Calculated properties

SrCuAu in P$\bar{6}$m2 by r²SCAN+rVV10 => calculated electronic band gap 0.00 eV